{"compound": "AlLa2Si", "space_group": "Amm2", "method": "PET-OMat-S (machine-learned potential)", "unit cell volume (16 atoms) [Å³]": 437.3}